Simulation summary

Within LDA, ZnAg2F4 in #139 is found to have a volume of the unit cell of 180.9 Å³ and a number of formula units Z of 2.
Within r2SCAN, CuCsPSe3 in #14 is found to have a unit cell volume of 699.4 Å³, a number of formula units Z of 4 and a volume per atom of 29.14 Å³.
Hf3YN4 in #194 was studied in r2SCAN, where its volume of the unit cell (Z = 2) equals 195.4 Å³ and its volume per atom equals 12.21 Å³.
Sn2CdCaO6 in #146 was studied in MACE-MPA-0+D3(BJ) (machine-learned potential), where its volume of the unit cell (hexagonal axes) equals 402.4 Å³ and its number of atoms in the cell equals 30.
Within BLYP, PtCoSi4 in #123 is found to have a unit cell volume of 93.25 Å³ and a number of atoms in the cell of 6.
Cd3Rh2Ti3 in #123 was studied in r2SCAN, where its conventional cell volume equals 138.5 Å³ and its number of atoms in the cell equals 8.
Within PBEsol, TiMnCoGa in F-43m is found to have a cell volume V (16 atoms) of 193.1 Å³ and a volume per atom of 12.07 Å³.
Within PBEsol, Ti2MoAl5 in Pmm2 is found to have a volume of the conventional unit cell (8 atoms) of 122.8 Å³.
CdZn2S2Se in #36 was studied in PET-OMAD-S (machine-learned potential), where its cell volume V (Z = 4) equals 524.9 Å³ and its volume per atom equals 21.87 Å³.
NaB5C in P4mm was studied in r2SCAN, where its cell volume V (Z = 1) equals 66.92 Å³.
Al4Ni3 in #12 was studied in PBE, where its volume of the conventional unit cell (14 atoms) equals 202.7 Å³ and its volume per atom equals 14.48 Å³.
Within HISS, PdMo8 in #139 is found to have a conventional cell volume of 276.5 Å³ and a number of atoms in the cell of 18.
CuPt-ordered In2PAs in #160 was studied in vdW-DF3-opt1, where its cell volume (hexagonal axes) equals 324.7 Å³ and its number of atoms in the cell equals 12.
TiSbCO5 in #14 was studied in r²SCAN+U+rVV10, where its unit cell volume (Z = 4) equals 402.2 Å³.
Zn3Cd2S2Te3 in #160 was studied in PBEsol, where its unit cell volume (hexagonal axes) equals 797.4 Å³, its number of atoms in the cell equals 30 and its volume per atom equals 26.58 Å³.
GaCo2Ta2Sb in #115 was studied in r²SCAN+rVV10, where its unit cell volume (6 atoms) equals 96.90 Å³ and its volume per atom equals 16.15 Å³.
Within r2SCAN, Mg2Cd2Se3S in P1 (remark: doubtful: two programs disagree under PBEsol) is found to have a unit cell volume (8 atoms) of 203.1 Å³.
InAlSb2 in P3m1 was studied in PBEsol, where its volume of the conventional unit cell equals 127.4 Å³, its number of atoms in the cell equals 4 and its volume per atom equals 31.85 Å³.
beta-quartz GeO2 was studied in PBEsol, where its unit-cell volume equals 147.6 Å³, its number of atoms in the cell equals 9 and its volume per atom equals 16.40 Å³.
CO2-III in Cmce was studied in r²SCAN+D3(BJ) (remark: doubtful: two programs disagree under rVV10), where its unit-cell volume equals 167.2 Å³ and its number of atoms in the cell equals 12.
NiPtLuSi2 in #107 was studied in PBEsol, where its volume of the unit cell (Z = 2) equals 154.9 Å³ and its volume per atom equals 15.49 Å³.
BiCuYb in #186 was studied in MACE-MPA-0 (machine-learned potential), where its conventional cell volume equals 141.3 Å³, its number of atoms in the cell equals 6 and its volume per atom equals 23.55 Å³.
Within r2SCAN, GaAlAg2Se2Te2 in #5 is found to have a unit cell volume (16 atoms) of 442.3 Å³.
MgPb2GeSe4 in #25 was studied in PET-OMat-S (machine-learned potential), where its unit-cell volume equals 209.1 Å³, its number of atoms in the cell equals 8 and its volume per atom equals 26.14 Å³.
Within HSE06+D3, Hg3Se2Br2 in #26 is found to have a conventional cell volume of 425.2 Å³, a number of formula units Z of 2 and a volume per atom of 30.37 Å³.
Within r2SCAN, double perovskite RuYSr2O6 is found to have a volume of the conventional unit cell of 273.6 Å³ and a number of atoms in the cell of 20.
GeAsSe in #12 was studied in r²SCAN+D3(BJ), where its cell volume (Z = 4) equals 298.4 Å³.
alpha-quartz SiO2 was studied in SevenNet-0+D3(BJ) (machine-learned potential), where its volume of the conventional unit cell (Z = 3) equals 113.6 Å³ and its volume per atom equals 12.62 Å³.
SrAsFeMnO6 in #146 was studied in PET-OMat-S (machine-learned potential) (remark: not the ground state), where its cell volume V (hexagonal axes, 30 atoms) equals 367.8 Å³.
Within r2SCAN, NiY2Ge2 in #12 is found to have a cell volume V of 394.4 Å³ and a number of formula units Z of 4.
Within r²SCAN+rVV10, Ag2BeSnTe4 in I-42m is found to have a conventional cell volume (16 atoms) of 477.0 Å³.
MnSc2H6 in #225 was studied in r2SCAN, where its cell volume equals 274.7 Å³ and its number of formula units Z equals 4.